First-principles data

* OScZr3 in Pm-3m: DFT-r2SCAN bulk modulus 120 GPa
* CsGaI4 in I-4: r2SCAN+rVV10 energy above hull (E_hull) 0.0 meV per atom, energy of cohesion 2.64 eV/atom, theoretical density 4.55 g/cm3, formation energy with SOC -1.027 eV/atom
* Al7N8Sc in Cm: DFT-r2SCAN specific heat (300 K) 0.725 J/(g K)
* As2PdTi2 in P6_3/mmc: DFT-r2SCAN CIE 1976 lightness 76, a* coordinate in CIELAB color space -3, color parameter b* 7, chroma in the CIE L*a*b* colour space 8
* Sc2SeTe in P1: SevenNet-l3i5 (machine-learned potential) average volume per atom 23.2 A^3/atom
* BiAsSe in Pnma: r2SCAN+rVV10 bulk-to-shear modulus ratio 1.39, longitudinal sound velocity 3.00 km/s, S-wave velocity VS 1.82 km/s, Debye-averaged speed of sound 2.01 km/s, θD 201 K, κL,min 0.42 W/(m·K)
* Al5N2PAs2 in Imm2: SevenNet-l3i5 (machine-learned potential) formation enthalpy -0.62 eV/atom
* Al8Cr4La in I4/mmm, (110) face, outermost layer a half-occupied layer of LaCr2, subsurface 2 Al: DFT-r2SCAN isotropic surface stress f (tensile positive) 0.6 N/m
* Ge2N2O in Cmc2_1, +1.6% isotropic strain within the (001) plane: DFT-r2SCAN lowest optical-branch frequency at the BZ center (negative for an imaginary mode) 144.9 cm-1, average high-frequency dielectric constant 3.831, static refractive index n(0) averaged over directions 1.957 [observed: Ge2N2O (phase not stated): refractive index 1.8 (film, GeO2 layer nitrided by long ammonia anneal)]
* Fm-3m LiBr(100)/R-3m Ba2NF(10-14) heterojunction: r2SCAN+rVV10 with HSE06 band edges VBO (LiBr relative to Ba2NF) -2.38 eV, CBO (LiBr relative to Ba2NF) 1.92 eV
* Ba3H8Mg in P6_3mc: r2SCAN shifted to the HSE06 gap ordinary refractive index at 589 nm 2.12, refractive index along the c axis at 589 nm 2.15
* BiCuTe2 in P3m1, (01-12) face: DFT-r2SCAN surface energy γ 0.24 J m-2